DFT results

| Formula | Space group | Case | Functional | Remark | Result |
|---|---|---|---|---|---|
| amorphous Al-Zr-La-O (cation ratio Al:Zr:La = 48:31:21) | - | - | r2SCAN+rVV10 | a learned potential made the glass; this method failed its lab check; its conductivities tend to be low | Allen-Feldman thermal conductivity (100 K) 0.416 W/(m K); Allen-Feldman thermal conductivity (150 K) 0.601 W/(m K); Allen-Feldman thermal conductivity (200 K) 0.739 W/(m K); Allen-Feldman thermal conductivity (250 K) 0.840 W/(m K); Allen-Feldman thermal conductivity (400 K) 1.00 W/(m K); Allen-Feldman thermal conductivity (500 K) 1.06 W/(m K) |
| Cs2HoLuS4 | P-3m1 | - | r2SCAN+rVV10 | - | distance to the next valence band 0.00 eV |
| Pd6SnSb | P4/mmm | - | r2SCAN | - | field gradient Vzz (Sn) -1.29 ×10²¹ V/m²; field gradient's asymmetry (Sn) 0.00; field gradient Vzz (Sb) 2.84 ×10²¹ V/m²; field gradient's asymmetry (Sb) 0.00; quadrupole coupling size (Sb) 37.3 MHz; highest NQR line (Sb) 11.2 MHz |
| Li2Sr2Al(PO4)3 | P2_1/c | - | r2SCAN | - | field gradient Vzz (Al) -0.48 ×10²¹ V/m²; field gradient's asymmetry (Al) 0.21; quadrupole coupling size (Al) 1.69 MHz; highest NQR line (Al) 0.503 MHz |
| Sc6CoSb2 (10-10) surface | P-62m | Sc-terminated, with Sb beneath | r2SCAN | - | moment within spheres of topmost atoms (Co) 0.54 μB |
| alpha-Al2O3 | R-3c | Al-site Ti paired with the H interstitial | HSE06 | - | transition level above valence band (+2/+1) 3.54 eV; transition level below conduction band (+2/+1) 4.56 eV; transition level above valence band (+1/0) 4.18 eV; transition level below conduction band (+1/0) 3.93 eV; transition level above valence band (0/-1) 5.56 eV; transition level below conduction band (0/-1) 2.54 eV |
| ordered Hf0.5Zr0.5Rh | Amm2 | - | r2SCAN | - | interband ε2 (3 eV) 15; interband ε2 (5 eV) 13 |
| ordered AlSb0.5As0.5 | P-4m2 | - | r2SCAN+rVV10 | - | vibrational free energy (50 K) 40 meV/atom; vibrational free energy (100 K) 37 meV/atom; vibrational free energy (200 K) 20 meV/atom; vibrational free energy (298 K) -6 meV/atom; vibrational free energy (600 K) -127 meV/atom; vibrational free energy (1000 K) -345 meV/atom |